Simulation summary

Within DFT (r2SCAN), Li_Ga in tetragonal YAu2Ga2 [I4/mmm] (1 in 10) is found to have a unit-cell parameter a of 3.991 Å, a c of 12.33 Å, a mean dopant-site bond length (CN = 8) of 2.707 Å and a relative variation of the volume per atom of -0.400 %.
orthorhombic Hf3SiC [Cmcm] was studied in r²SCAN+rVV10, where its computed band gap equals 0.00 eV.